AM05 gives AlLaF6 (Fm-3m) a lowest optical phonon frequency at Γ (imaginary shown as negative) of -39.52 cm⁻¹.
PET-OMat-S (machine-learned potential) gives SrO2 (Cmcm) a lowest optical phonon frequency at Γ (imaginary shown as negative) of 82.10 cm⁻¹.